DFT results

We ran DFT-r2SCAN on Sc$_4$MgIn$_5$ intermetallic in P4/mmm and found that its ω$_p$ is 4.02 eV, its Fermi-surface rms average of v$_F$ is 4.77 ×10⁵ m/s, its ρ$_{0λ}$ product is 16.4 ×10⁻¹⁶ Ω m², its ω$_p$,min is 3.52 eV, its maximum plasma frequency is 4.24 eV and its ρλ along the most favorable axis is 14.7 ×10⁻¹⁶ Ω m².

We ran DFT-r2SCAN on Mg$_2$Ni$_2$Sn intermetallic in C2/c and found that its ω$_p$ is 4.24 eV, its Fermi-surface rms average of v$_F$ is 4.83 ×10⁵ m/s, its ρ$_{0λ}$ product is 14.7 ×10⁻¹⁶ Ω m², its ω$_p$,min is 3.60 eV, its maximum plasma frequency is 5.05 eV and its ρλ along the most favorable axis is 11.6 ×10⁻¹⁶ Ω m².

When YMgPd$_2$Ga$_2$ intermetallic in P$\bar{3}$m1 is calculated with DFT-r2SCAN, the ω$_p$ is 5.97 eV, the Fermi-surface rms average of v$_F$ is 7.40 ×10⁵ m/s, the ρ$_{0λ}$ product is 10.8 ×10⁻¹⁶ Ω m², the ω$_p$,min is 5.07 eV, the maximum plasma frequency is 6.37 eV and the ρλ along the most favorable axis is 9.71 ×10⁻¹⁶ Ω m².

We ran DFT-r2SCAN on LaMnAl$_4$ intermetallic in Cmcm and found that its ω$_p$ is 3.13 eV, its Fermi-surface rms average of v$_F$ is 3.92 ×10⁵ m/s, its ρ$_{0λ}$ product is 21.2 ×10⁻¹⁶ Ω m², its ω$_p$,min is 2.07 eV, its maximum plasma frequency is 4.14 eV and its ρλ along the most favorable axis is 12.6 ×10⁻¹⁶ Ω m².

We ran DFT-r2SCAN on Y2ScCu3Ga4 in P-4m2 and found that its ω$_p$ is 4.07 eV, its Fermi-surface rms average of v$_F$ is 4.87 ×10⁵ m/s, its ρ$_{0λ}$ product is 15.5 ×10⁻¹⁶ Ω m², its ω$_p$,min is 1.85 eV, its maximum plasma frequency is 4.81 eV and its ρλ along the most favorable axis is 11.2 ×10⁻¹⁶ Ω m².

We ran DFT-r2SCAN on Sr$_3$Cu$_4$Al$_4$ intermetallic in I$\bar{4}$3m and found that its ω$_p$ is 2.67 eV, its Fermi-surface rms average of v$_F$ is 2.33 ×10⁵ m/s and its ρ$_{0λ}$ product is 17.5 ×10⁻¹⁶ Ω m².

We ran DFT-r2SCAN on Mo3Al4Ge2 in C2 and found that its ω$_p$ is 2.50 eV, its Fermi-surface rms average of v$_F$ is 3.30 ×10⁵ m/s, its ρ$_{0λ}$ product is 29.3 ×10⁻¹⁶ Ω m², its ω$_p$,min is 1.97 eV, its maximum plasma frequency is 3.14 eV and its ρλ along the most favorable axis is 19.6 ×10⁻¹⁶ Ω m².

When Ca$_3$Pd$_2$Ge$_3$ (calcium palladium germanide) in Cmcm is calculated with DFT-r2SCAN, the ω$_p$ is 3.35 eV, the Fermi-surface rms average of v$_F$ is 3.82 ×10⁵ m/s, the ρ$_{0λ}$ product is 19.0 ×10⁻¹⁶ Ω m², the ω$_p$,min is 2.51 eV, the maximum plasma frequency is 4.43 eV and the ρλ along the most favorable axis is 11.5 ×10⁻¹⁶ Ω m².

When CaPdPb in Pnma is calculated with DFT-r2SCAN, the ω$_p$ is 3.66 eV, the Fermi-surface rms average of v$_F$ is 5.30 ×10⁵ m/s, the ρ$_{0λ}$ product is 21.1 ×10⁻¹⁶ Ω m², the ω$_p$,min is 3.29 eV, the maximum plasma frequency is 3.86 eV and the ρλ along the most favorable axis is 18.7 ×10⁻¹⁶ Ω m².

When HfCo$_3$Si$_2$ (hafnium cobalt silicide) in P6/mmm is calculated with DFT-r2SCAN, the ω$_p$ is 4.91 eV, the Fermi-surface rms average of v$_F$ is 5.27 ×10⁵ m/s, the ρ$_{0λ}$ product is 11.2 ×10⁻¹⁶ Ω m², the ω$_p$,min is 2.89 eV, the maximum plasma frequency is 7.45 eV and the ρλ along the most favorable axis is 5.16 ×10⁻¹⁶ Ω m².

When L21 Au2InNd is calculated with DFT-r2SCAN, the ω$_p$ is 5.88 eV, the Fermi-surface rms average of v$_F$ is 8.94 ×10⁵ m/s and the ρ$_{0λ}$ product is 13.2 ×10⁻¹⁶ Ω m².

We ran DFT-r2SCAN on Fe$_2$Pd$_8$Te (iron palladium telluride) in C2/m and found that its ω$_p$ is 3.54 eV, its Fermi-surface rms average of v$_F$ is 3.47 ×10⁵ m/s, its ρ$_{0λ}$ product is 16.1 ×10⁻¹⁶ Ω m², its ω$_p$,min is 3.30 eV, its maximum plasma frequency is 3.75 eV and its ρλ along the most favorable axis is 14.7 ×10⁻¹⁶ Ω m².

We ran DFT-r2SCAN on Ti$_2$VAuC (titanium vanadium gold carbide) in P4/mmm and found that its ω$_p$ is 2.71 eV, its Fermi-surface rms average of v$_F$ is 2.89 ×10⁵ m/s, its ρ$_{0λ}$ product is 22.3 ×10⁻¹⁶ Ω m², its ω$_p$,min is 2.64 eV, its maximum plasma frequency is 2.82 eV and its ρλ along the most favorable axis is 20.4 ×10⁻¹⁶ Ω m².

We ran DFT-r2SCAN on La$_3$RuAl$_3$Si$_2$ (lanthanum ruthenium aluminum silicide) in P$\bar{6}$2m and found that its ω$_p$ is 2.74 eV, its Fermi-surface rms average of v$_F$ is 3.56 ×10⁵ m/s, its ρ$_{0λ}$ product is 24.6 ×10⁻¹⁶ Ω m², its ω$_p$,min is 2.52 eV, its maximum plasma frequency is 3.13 eV and its ρλ along the most favorable axis is 17.0 ×10⁻¹⁶ Ω m².

When Mg$_3$Au$_{13}$ intermetallic in P4mm is calculated with DFT-r2SCAN, the ω$_p$ is 5.96 eV, the Fermi-surface rms average of v$_F$ is 9.85 ×10⁵ m/s, the ρ$_{0λ}$ product is 14.2 ×10⁻¹⁶ Ω m², the ω$_p$,min is 5.21 eV, the maximum plasma frequency is 6.31 eV and the ρλ along the most favorable axis is 13.0 ×10⁻¹⁶ Ω m².

We ran DFT-r2SCAN on MgGa3Al in Cmce and found that its ω$_p$ is 5.39 eV, its Fermi-surface rms average of v$_F$ is 8.21 ×10⁵ m/s, its ρ$_{0λ}$ product is 14.8 ×10⁻¹⁶ Ω m², its ω$_p$,min is 5.34 eV, its maximum plasma frequency is 5.47 eV and its ρλ along the most favorable axis is 14.1 ×10⁻¹⁶ Ω m².

We ran DFT-r2SCAN on NbVFe$_4$ intermetallic in F$\bar{4}$3m and found that its ω$_p$ is 3.13 eV, its Fermi-surface rms average of v$_F$ is 2.30 ×10⁵ m/s, its ρ$_{0λ}$ product is 12.9 ×10⁻¹⁶ Ω m² and its spin polarization P of the electric current is 40 %.

We ran DFT-r2SCAN on Ca$_2$Ir$_3$AuGe$_4$ (calcium iridium gold germanide) in P$\bar{4}$m2 and found that its ω$_p$ is 3.88 eV, its Fermi-surface rms average of v$_F$ is 4.40 ×10⁵ m/s, its ρ$_{0λ}$ product is 15.1 ×10⁻¹⁶ Ω m², its ω$_p$,min is 2.44 eV, its maximum plasma frequency is 4.43 eV and its ρλ along the most favorable axis is 11.8 ×10⁻¹⁶ Ω m².

We ran DFT-r2SCAN on Ge1 Ni2 P1 Sr1 in I4mm and found that its ω$_p$ is 4.82 eV, its Fermi-surface rms average of v$_F$ is 5.14 ×10⁵ m/s, its ρ$_{0λ}$ product is 11.4 ×10⁻¹⁶ Ω m², its ω$_p$,min is 4.70 eV, its maximum plasma frequency is 4.88 eV and its ρλ along the most favorable axis is 10.2 ×10⁻¹⁶ Ω m².

We ran DFT-r2SCAN on Ti$_2$AlGe$_3$ (titanium aluminum germanide) in Amm2 and found that its ω$_p$ is 3.08 eV, its Fermi-surface rms average of v$_F$ is 4.40 ×10⁵ m/s, its ρ$_{0λ}$ product is 24.8 ×10⁻¹⁶ Ω m², its ω$_p$,min is 2.41 eV, its maximum plasma frequency is 4.02 eV and its ρλ along the most favorable axis is 16.3 ×10⁻¹⁶ Ω m².

We ran DFT-r2SCAN on Au2Zn8Ga in C2/m and found that its ω$_p$ is 7.65 eV, its Fermi-surface rms average of v$_F$ is 11.3 ×10⁵ m/s, its ρ$_{0λ}$ product is 9.93 ×10⁻¹⁶ Ω m², its ω$_p$,min is 6.41 eV, its maximum plasma frequency is 8.25 eV and its ρλ along the most favorable axis is 8.74 ×10⁻¹⁶ Ω m².

When MgAg$_{14}$Sb (magnesium silver antimonide) in Amm2 is calculated with DFT-r2SCAN, the ω$_p$ is 5.02 eV, the Fermi-surface rms average of v$_F$ is 8.19 ×10⁵ m/s, the ρ$_{0λ}$ product is 17.9 ×10⁻¹⁶ Ω m², the ω$_p$,min is 4.56 eV, the maximum plasma frequency is 5.78 eV and the ρλ along the most favorable axis is 14.4 ×10⁻¹⁶ Ω m².

We ran DFT-r2SCAN on Sc4Ga3Si in Pmm2 and found that its ω$_p$ is 3.10 eV, its Fermi-surface rms average of v$_F$ is 3.17 ×10⁵ m/s, its ρ$_{0λ}$ product is 17.4 ×10⁻¹⁶ Ω m², its ω$_p$,min is 2.45 eV, its maximum plasma frequency is 4.05 eV and its ρλ along the most favorable axis is 10.2 ×10⁻¹⁶ Ω m².

We ran DFT-r2SCAN on HfTiMnFe intermetallic in F$\bar{4}$3m and found that its ω$_p$ is 5.71 eV, its Fermi-surface rms average of v$_F$ is 4.60 ×10⁵ m/s, its ρ$_{0λ}$ product is 7.46 ×10⁻¹⁶ Ω m² and its spin polarization P of the electric current is 27 %.